Computed values

Ba2PO4I (space group #140) was studied in HSE06 hybrid DFT, where its calculated minimum direct band gap equals 4.71 eV.
RhGaCuO4 (space group #74) was studied in HSE06 hybrid DFT, where its calculated minimum direct band gap equals 1.71 eV.
AlGeAsO6 (space group #149) was studied in r2SCAN+rVV10, where its calculated minimum direct band gap equals 3.57 eV.
MgHgS2 (space group P3m1) was studied in HSE06 hybrid DFT, where its calculated minimum direct band gap equals 1.76 eV, its calculated band gap including spin-orbit coupling equals 1.73 eV and its calculated minimum direct band gap with spin-orbit coupling equals 1.73 eV.